formula & symmetry & method & result \\
\hline
Rh$_3$Ga$_3$InAu$_7$O$_{14}$ & #146 & r2SCAN meta-GGA & volume of the unit cell (hexagonal axes) 1063 Å³; number of atoms in the cell 84 \\
orthorhombic molybdenum monoboride & - & DFT (PBEsol) & volume of the unit cell 81.31 Å³; number of atoms in the cell 8 \\
NdZn2 & Imma & r2SCAN meta-GGA & volume of the unit cell 253.4 Å³; number of atoms in the cell 12 \\
K2NaV3F12 & R-3m & PBE+U & volume of the unit cell (hexagonal axes, Z = 3) 892.6 Å³ \\